Q: What does DFT-r2SCAN give for V₂RuIr (Cmcm)?
A: The magnitude of the V spin magnetic moment with spin-orbit coupling is 0.72 Bohr magnetons.

Q: What does DFT-r2SCAN give for Mn₂NiCuSb₂ (R3m)?
A: The magnitude of the Mn spin magnetic moment with spin-orbit coupling is 4.07 Bohr magnetons, the magnitude of the Ni spin magnetic moment with spin-orbit coupling is 0.33 Bohr magnetons and the net μ_spin (SOC) is 9.01 μB per formula unit.

Q: What does r2SCAN+U give for Pb₂CoPuO₆ (C2/m)?
A: The magnitude of the Co spin magnetic moment with spin-orbit coupling is 2.56 Bohr magnetons, the magnitude of the Pu spin magnetic moment with spin-orbit coupling is 1.91 Bohr magnetons and the net μ_spin (SOC) is 4.87 μB per formula unit.

Q: What does r2SCAN+U give for CsNpI₆ (R3̄m)?
A: The magnitude of the Np spin magnetic moment with spin-orbit coupling is 3.00 Bohr magnetons and the magnitude of the I spin magnetic moment with spin-orbit coupling is 0.11 Bohr magnetons.